Calculated properties

Formula & Space group & System & Functional & Result \\
\hline
cobalt monoboride(111) slab & Cmcm & slab: large & RPBE & nitrogen adsorption energy calculated with the RPBE functional -0.02 eV; oxygen adsorption energy calculated with the RPBE functional -0.16 eV; ΔE_N* − ΔE_O* (RPBE) 0.14 eV \\
KNa2ZnF5 & Immm & - & HSE06 & theoretical minimum vertical gap between the valence and conduction bands 7.15 eV; theoretical E_gap with SO coupling 6.85 eV \\
BaCu2Te2 & Pnma & - & r²SCAN+rVV10 & shear modulus μ 25 GPa; elastic modulus (E) 66 GPa \\
Al2CuIS3 & Cm & - & mBJ & electron effective mass 0.54 m₀ \\
wurtzite-stannite Cu2ZnGeS4 & Pmn21 & (120) surface, ending in CuS over ZnS and CuS, from the bulk band edges & HSE06 & surface EA 3.7 eV \\
CuVP2S6 & P1 & - & r²SCAN+rVV10 & mass per unit volume 3.07 g/cc; energy above the lowest-energy combination of other phases 18 meV atom⁻¹; energy of cohesion 3.99 eV atom⁻¹ \\
C8H20Cl4MoO2 & P21/c & - & r²SCAN+rVV10 & spin splitting between the valence band edges 1.33 eV; opposite-spin CBM relative to the overall CBM 0.88 eV \\
CrBr3(0001) grown on SrH2(001) & - & - & r²SCAN+rVV10 & work of interfacial separation 0.353 J m-2; d_min (film–substrate) 3.20 Å; interface dipole 0.630 eV \\